Task: estimate the r2SCAN result for AlP(110) with a Pd overlayer.
Answer: specific interface energy γ<sub>i</sub> -1.65 J/m²